First-principles data

[r2SCAN] tetragonal Ni9ScSb2 (space group P4/mmm): compression modulus = 180 GPa
[r²SCAN+U] trigonal FeGeSbO6 (space group P-31c): compression modulus = 197 GPa
[r2SCAN] monoclinic Pd2Fe2Zr2HfAs4 (space group Pm): compression modulus = 123 GPa
[r2SCAN] orthorhombic CoGeTe (space group Pbca): compression modulus = 111 GPa
[r2SCAN] monoclinic Ir3Co3Nb2 (space group Pm): compression modulus = 247 GPa
[r2SCAN] monoclinic Pd3Ir2Ti4 (space group C2/m): compression modulus = 193 GPa
[r²SCAN+U] MnFe3O4 (space group P-1): compression modulus = 165 GPa
[r2SCAN] D019 Co3Cr: compression modulus = 168 GPa
[r²SCAN+rVV10] monoclinic C2H5N4Cl (space group P21): compression modulus = 15 GPa
[r2SCAN] orthorhombic WErB4 (space group Pbam): compression modulus = 235 GPa
[r2SCAN] orthorhombic AlZn3Zr2 (space group Pmm2): compression modulus = 116 GPa
[r2SCAN] tetragonal Zr3Se (space group P42/n): compression modulus = 121 GPa